Calculated properties

| formula | symmetry | method | ΔEf [eV/atom] |
|---|---|---|---|
| triclinic KMnSe₂ | No. 2 | r2SCAN+rVV10 | -1.00 |
| monoclinic Tl₃CdFe₂F₉ | No. 5 | r2SCAN+U | -2.30 |
| triclinic chlorobenzoic acid | No. 2 | r2SCAN+rVV10 | -0.33 |
| NbVS4 | Pmma | r2SCAN+rVV10 | -1.13 |